Calculated properties

According to r2SCAN, SrCa2Zn (Pnma) has an electrons per atom (filled shells, Zn 3d) of 10 and a band centre from the Fermi level (filled shells, Zn 3d) of -7.24 eV. At the r2SCAN+U level, Pb$_{2}$Mn$_{3}$H$_{2}$P$_{4}$O$_{16}$ (P2$_{1}$/c) shows an electrons per atom (filled shells, H 1s) of 0.4, a band centre from the valence band top (filled shells, H 1s) of -9.15 eV, an electrons per atom (filled shells, P 3p) of 1.1, a band centre from the valence band top (filled shells, P 3p) of -6.20 eV, an electrons per atom (filled shells, O 2p) of 5.1 and a band centre from the valence band top (filled shells, O 2p) of -4.05 eV. According to r2SCAN+rVV10, C$_{23}$H$_{19}$N$_{3}$S$_{2}$ (C2) has an electrons per atom (filled shells, S 3p) of 4.0 and a band centre from the valence band top (filled shells, S 3p) of -2.43 eV. At the r2SCAN level, In3Ga12Al (P4/mmm) shows an electrons per atom (filled shells, Ga 4p) of 1.8, a band centre from the Fermi level (filled shells, Ga 4p) of -4.05 eV, an electrons per atom (filled shells, Al 3p) of 1.8 and a band centre from the Fermi level (filled shells, Al 3p) of -4.95 eV. According to r2SCAN, La2RuAu3Al4 (P-4m2) has an electrons per atom (filled shells, Au 5d) of 9.5, a band centre from the Fermi level (filled shells, Au 5d) of -5.61 eV, an electrons per atom (filled shells, Al 3p) of 2.2 and a band centre from the Fermi level (filled shells, Al 3p) of -2.99 eV. According to r2SCAN, AlGaCu (P4$_{2}$/mmc) has an electrons per atom (filled shells, Al 3p) of 2.2 and a band centre from the Fermi level (filled shells, Al 3p) of -3.76 eV. At the r2SCAN+rVV10 level, AlKPo$_{2}$ (I4/mcm) shows an electrons per atom (filled shells, K 3p) of 6.0, a band centre from the valence band top (filled shells, K 3p) of -14.20 eV, an electrons per atom (filled shells, Al 3p) of 1.8, a band centre from the valence band top (filled shells, Al 3p) of -4.03 eV, an electrons per atom (filled shells, Po 6p) of 4.6 and a band centre from the valence band top (filled shells, Po 6p) of -1.69 eV. According to r2SCAN, CsPO$_{2}$S (P2$_{1}$/c) has an electrons per atom (filled shells, S 3p) of 4.7 and a band centre from the valence band top (filled shells, S 3p) of -0.96 eV. At the r2SCAN level, Zn$_{2}$NiSr$_{2}$P$_{3}$ (P6$_{3}$/mmc) shows an electrons per atom (filled shells, Ni 3d) of 9.0, a band centre from the Fermi level (filled shells, Ni 3d) of -1.39 eV, an electrons per atom (filled shells, Zn 3d) of 10, a band centre from the Fermi level (filled shells, Zn 3d) of -7.17 eV, an electrons per atom (filled shells, P 3p) of 4.7 and a band centre from the Fermi level (filled shells, P 3p) of -2.72 eV. At the r2SCAN level, Li8Ce7Ge10 (Cmmm) shows an electrons per atom (filled shells, Ce 5d) of 2.2, a band centre from the Fermi level (filled shells, Ce 5d) of -1.97 eV, an electrons per atom (filled shells, Ce 4f) of 1.1, a band centre from the Fermi level (filled shells, Ce 4f) of -0.23 eV, an electrons per atom (filled shells, Ge 4s) of 1.4 and a band centre from the Fermi level (filled shells, Ge 4s) of -7.93 eV. According to r2SCAN, AlGaCu$_{4}$La$_{2}$ (P-3m1) has an electrons per atom (filled shells, La 5d) of 2.2, a band centre from the Fermi level (filled shells, La 5d) of -2.05 eV, an electrons per atom (filled shells, La 4f) of 0.2, a band centre from the Fermi level (filled shells, La 4f) of -1.83 eV, an electrons per atom (filled shells, Cu 3d) of 9.7 and a band centre from the Fermi level (filled shells, Cu 3d) of -3.42 eV. According to r2SCAN, AgRhSr$_{2}$ (P4/mmm) has an electrons per atom (filled shells, Rh 4d) of 9.0, a band centre from the Fermi level (filled shells, Rh 4d) of -1.50 eV, an electrons per atom (filled shells, Ag 4d) of 9.9 and a band centre from the Fermi level (filled shells, Ag 4d) of -4.98 eV. At the r2SCAN level, Ti5PdZn2 (I4/mmm) shows an electrons per atom (filled shells, Ti 3d) of 3.0, a band centre from the Fermi level (filled shells, Ti 3d) of -1.39 eV, an electrons per atom (filled shells, Pd 4d) of 9.1, a band centre from the Fermi level (filled shells, Pd 4d) of -3.74 eV, an electrons per atom (filled shells, Zn 3d) of 9.9 and a band centre from the Fermi level (filled shells, Zn 3d) of -7.26 eV. At the r2SCAN+rVV10 level, BaSeS$_{3}$ (Pnma) shows an electrons per atom (filled shells, Ba 5p) of 6.0, a band centre from the valence band top (filled shells, Ba 5p) of -11.84 eV, an electrons per atom (filled shells, Se 4p) of 3.5, an electrons per atom (filled shells, S 3p) of 4.8 and a band centre from the valence band top (filled shells, S 3p) of -1.79 eV. According to r2SCAN, La2Pd4Ge3As (P4mm) has an electrons per atom (filled shells, As 4p) of 3.6 and a band centre from the Fermi level (filled shells, As 4p) of -3.83 eV. According to r2SCAN, CoMnCaAs$_{2}$ (Cm) has an electrons per atom (filled shells, As 4p) of 4.4 and a band centre from the Fermi level (filled shells, As 4p) of -3.32 eV. According to r2SCAN, CuLaSi$_{3}$ (Cmmm) has an electrons per atom (filled shells, La 5d) of 2.5, a band centre from the Fermi level (filled shells, La 5d) of -3.05 eV, an electrons per atom (filled shells, La 4f) of 0.2, a band centre from the Fermi level (filled shells, La 4f) of -2.21 eV, an electrons per atom (filled shells, Cu 3d) of 9.6 and a band centre from the Fermi level (filled shells, Cu 3d) of -4.42 eV. According to r2SCAN, TiRb$_{2}$O$_{3}$ (Cmce) has an electrons per atom (filled shells, Rb 4p) of 6.0, a band centre from the valence band top (filled shells, Rb 4p) of -9.14 eV, an electrons per atom (filled shells, Ti 3d) of 2.2, a band centre from the valence band top (filled shells, Ti 3d) of -1.91 eV, an electrons per atom (filled shells, O 2p) of 5.0 and a band centre from the valence band top (filled shells, O 2p) of -1.21 eV. According to r2SCAN+U, MgCoP2O7 (P21/c) has an electrons per atom (filled shells, Co 3d) of 7.2, a band centre from the valence band top (filled shells, Co 3d) of -2.30 eV, an electrons per atom (filled shells, P 3p) of 1.1, a band centre from the valence band top (filled shells, P 3p) of -6.03 eV, an electrons per atom (filled shells, O 2p) of 5.1 and a band centre from the valence band top (filled shells, O 2p) of -3.61 eV. According to r2SCAN, YCu2GeSi (I4mm) has an electrons per atom (filled shells, Y 4d) of 2.2, a band centre from the Fermi level (filled shells, Y 4d) of -2.94 eV, an electrons per atom (filled shells, Cu 3d) of 9.7, a band centre from the Fermi level (filled shells, Cu 3d) of -3.79 eV, an electrons per atom (filled shells, Ge 4s) of 1.4 and a band centre from the Fermi level (filled shells, Ge 4s) of -9.47 eV. According to r2SCAN+rVV10, C$_{9}$H$_{10}$N$_{2}$O (P-1) has an electrons per atom (filled shells, C 2p) of 2.7, a band centre from the valence band top (filled shells, C 2p) of -5.45 eV, an electrons per atom (filled shells, H 1s) of 0.6, a band centre from the valence band top (filled shells, H 1s) of -6.05 eV, an electrons per atom (filled shells, O 2p) of 4.7 and a band centre from the valence band top (filled shells, O 2p) of -3.74 eV. At the r2SCAN level, YNiAl (Pnma) shows an electrons per atom (filled shells, Y 4d) of 2.2, a band centre from the Fermi level (filled shells, Y 4d) of -2.36 eV, an electrons per atom (filled shells, Ni 3d) of 8.9, a band centre from the Fermi level (filled shells, Ni 3d) of -2.09 eV, an electrons per atom (filled shells, Al 3p) of 2.4 and a band centre from the Fermi level (filled shells, Al 3p) of -2.73 eV. According to r2SCAN+rVV10, NpPb$_{2}$Rb$_{3}$Te$_{6}$ (C2/m) has an electrons per atom (filled shells, Rb 4p) of 6.0, a band centre from the Fermi level (filled shells, Rb 4p) of -11.05 eV, an electrons per atom (filled shells, Pb 6s) of 1.9, a band centre from the Fermi level (filled shells, Pb 6s) of -7.16 eV, an electrons per atom (filled shells, Pb 6p) of 1.8 and an electrons per atom (filled shells, Np 6d) of 2.3. At the r2SCAN+rVV10 level, C$_{12}$H$_{17}$Cl$_{2}$N$_{2}$O$_{3}$Re (P1) shows an electrons per atom (filled shells, C 2p) of 2.7, a band centre from the valence band top (filled shells, C 2p) of -5.54 eV, an electrons per atom (filled shells, O 2p) of 4.6, a band centre from the valence band top (filled shells, O 2p) of -4.69 eV, an electrons per atom (filled shells, Cl 3p) of 5.5 and a band centre from the valence band top (filled shells, Cl 3p) of -3.09 eV. At the r2SCAN level, Ga$_{2}$InPd$_{2}$La (P-3m1) shows an electrons per atom (filled shells, In 5s) of 1.0, a band centre from the Fermi level (filled shells, In 5s) of -6.47 eV, an electrons per atom (filled shells, In 5p) of 2.0, a band centre from the Fermi level (filled shells, In 5p) of -3.91 eV, an electrons per atom (filled shells, Ga 4s) of 1.2 and a band centre from the Fermi level (filled shells, Ga 4s) of -6.27 eV. According to r2SCAN, TlBaSrCa2Cu3O9 (Pm) has an electrons per atom (filled shells, Cu 3d) of 9.2, a band centre from the Fermi level (filled shells, Cu 3d) of -2.85 eV, an electrons per atom (filled shells, O 2p) of 5.2 and a band centre from the Fermi level (filled shells, O 2p) of -2.48 eV. At the r2SCAN level, CrFe6Ge (P4/mmm) shows an electrons per atom (filled shells, Ge 4p) of 3.4 and a band centre from the Fermi level (filled shells, Ge 4p) of -4.67 eV. At the r2SCAN level, Rh$_{6}$TaSc (Fm-3m) shows an electrons per atom (filled shells, Sc 3d) of 1.8, a band centre from the Fermi level (filled shells, Sc 3d) of -2.57 eV, an electrons per atom (filled shells, Ta 5d) of 3.7, a band centre from the Fermi level (filled shells, Ta 5d) of -2.98 eV, an electrons per atom (filled shells, Rh 4d) of 8.2 and a band centre from the Fermi level (filled shells, Rh 4d) of -2.70 eV. According to r2SCAN+rVV10, AcTeCl (P4/nmm) has an electrons per atom (filled shells, Ac 6d) of 1.8, an electrons per atom (filled shells, Ac 5f) of 0.4, a band centre from the valence band top (filled shells, Ac 5f) of -2.87 eV, an electrons per atom (filled shells, Te 5s) of 1.6, a band centre from the valence band top (filled shells, Te 5s) of -9.86 eV and an electrons per atom (filled shells, Te 5p) of 4.5. At the r2SCAN level, AgMgLaCa (P4mm) shows an electrons per atom (filled shells, La 5d) of 2.7, a band centre from the Fermi level (filled shells, La 5d) of -1.22 eV, an electrons per atom (filled shells, La 4f) of 0.1, a band centre from the Fermi level (filled shells, La 4f) of -0.97 eV, an electrons per atom (filled shells, Ag 4d) of 9.8 and a band centre from the Fermi level (filled shells, Ag 4d) of -4.95 eV. According to r2SCAN, Zn5Se4S (R3m) has an electrons per atom (filled shells, Zn 3d) of 10, a band centre from the valence band top (filled shells, Zn 3d) of -6.44 eV, an electrons per atom (filled shells, Se 4p) of 5.2, a band centre from the valence band top (filled shells, Se 4p) of -2.51 eV, an electrons per atom (filled shells, S 3p) of 5.2 and a band centre from the valence band top (filled shells, S 3p) of -2.95 eV. According to r2SCAN, IrCoMnW (Pmmm) has an electrons per atom (filled shells, Ir 5d) of 7.9 and a band centre from the Fermi level (filled shells, Ir 5d) of -3.94 eV.